Computed values

Formula, Symmetry, System, Method, Remark, Result
monoclinic InAl2P2Bi, Cm, -, r²SCAN, -, lowest ω_opt(Γ) (< 0 if imaginary) 58.07 1/cm; mean κ_lat (T = 300 K) 15.73 W/mK; average lattice thermal conductivity of the isotopically pure crystal at 300 K 15.75 W/mK
La4Au, I4/m, -, r²SCAN, -, avg. Im ε_inter for λ from 800 to 2500 nm 46
hexagonal YRh6Si4, P-6m2, -, r²SCAN, -, product of resistivity and electron mean free path along the least favourable axis 21.3 ×10⁻¹⁶ Ω m²
orthorhombic TiVSi2, Pmc2_1, -, GGA-PBEsol, -, ΘD (elastic) 645.7 K
RbNbO3, P4mm, on the lattice of KNbO3, HSE, -, theoretical smallest direct gap 3.709 eV
Mg2HgZnS4, P3m1, -, MACE-MPA-0 (machine-learned potential), -, lowest ω_opt(Γ) (< 0 if imaginary) 32.22 1/cm
trigonal Cs2CeCl6 (dicesium cerium hexachloride), P-3m1, negative charge carriers (e⁻), r2SCAN + spin-orbit coupling, "The undoped crystal's own electrons and holes change the coefficient by 10 μV/K or more up to 10¹⁹ per cm³ at 900 K, and the second set's often at heavier doping and lower temperature too. Those values, of which some even have their sign reversed, hang on the gap, and on giving electrons and holes the same relaxation time. r2SCAN usually makes a gap too narrow. HSE06 gives these bands a gap of 3.09 eV; The electrons are so heavy that they may hop rather than move in bands, which the calculation assumes", maximum power factor per unit relaxation time (PF/τ) at 300 K 0.014 ×10¹⁰ W/(m K² s); maximum power factor per unit relaxation time (PF/τ) at 600 K 0.081 ×10¹⁰ W/(m K² s)
monoclinic Ag3PdBr6Cl2, C2/m, -, r2SCAN+rVV10, -, theoretical energy band gap 0.00 eV
rhombohedral LaTbSbS, R3m, -, rev-vdW-DF2, -, density 6.89 g/cc; energy relative to the most stable decomposition products 55 meV atom⁻¹; Fermi-level density of states 0.46 per eV per atom
cubic Y3Au3Sb4, I-43d, Sb_i, HSE, further charges may be stable, ε(+1/0) − Ev 0.97 eV; donor ionization energy (+1/0) 0.00 eV
BaAu2, P6/mmm, -, GGA-PBEsol, -, lowest ω_opt(Γ) (< 0 if imaginary) 48.97 1/cm
monoclinic YSc3O6, P2_1/m, -, r2SCANh, -, V/N 11.4 Å3/atom
cubic NdMgNi4H7, F-43m, -, r²SCAN, -, interband part of Im ε(ω) at a photon energy of 3 eV 10; interband part of Im ε(ω) at a photon energy of 5 eV 4.9
orthorhombic HgCd2SeS2, Cmc2_1, "Hg_Cd, under the most favorable growth conditions for the defect", r2SCAN+rVV10 with HSE06 band edges, -, charge-state +2 formation energy (EF at the VB maximum) 0.53 eV; charge-state 0 formation energy (EF at the VB maximum) 0.05 eV
InF3, R-3c, -2% biaxial strain in the (0001) plane, MACE-MPA-0+D3(BJ) (machine-learned potential), -, strain energy 1.028 meV atom⁻¹; average in-plane stress (tensile positive) -0.563 GPa
(001)-oriented monoclinic Zr3C2O surface, C2/m, terminated by half a layer of CO2 over 3 Zr, r²SCAN, -, surface energy 2.24 J/m^2
Ca8Mg2Ir, C2/m, -, r²SCAN, -, EFG tensor eigenvalue Vzz for Mg -0.47 ×10²¹ V/m²; quadrupole asymmetry parameter for magnesium 0.88; absolute value of the nuclear quadrupole coupling constant of magnesium 2.24 MHz; Mg NQR frequency ν_NQR (highest line) 0.605 MHz
monoclinic EuSnS2, P2_1/c, -, r2SCAN+rVV10, -, V/N 24.8 Å3/atom
monoclinic Li2CeMgSe4, P2/m, -, r²SCAN, -, electron effective mass 35.00 m₀
TiAl2, C2/m, "Pb substituting for Ti, 1 in 18", HSE03, -, density of states within about 0.4 eV of the Fermi energy 0.390 states/eV per atom
O3-NaVS2, -, -, r²SCAN, -, product of resistivity and electron mean free path along the least favourable axis 265 ×10⁻¹⁶ Ω m²; spin polarization P of the electric current 100 %
tetragonal Sn3PSe2, I4/mmm, -, r2SCAN+rVV10, -, product of resistivity and electron mean free path along the least favourable axis 56.7 ×10⁻¹⁶ Ω m²
rhombohedral SrGeF, R-3m, -, r²SCAN, -, electron effective mass 0.10 m₀
VSe2, P63/mmc, "sheet, 1 layer", rVV10, -, cleaving energy 0.50 J/m^2